Simulation summary

We ran Boltzmann equation in the hybrid HSE06, with Pt's mass set to 55 on the manganese platinum oxide MnPtO₄ in P2/m, #10 (temperature: 300, mass of: Pt, mass: 55.0) and found that its HSE06-BTE average phonon linewidth normalized by frequency at 300 K with mass substitution on one element is 0.84 %, its off-diagonal share of the phonon thermal conductivity at 300 K in an HSE06 BTE calculation with the mass of one atomic species changed is 0.58 %, its Γ_4ph/Γ_total of heat-carrying modes (300 K, BTE, HSE06, modified mass for one element) is 20.7 % and its MFP above which phonons carry half of the heat at 300 K (HSE06 Boltzmann transport, mass of one element altered) is 66.4 nm.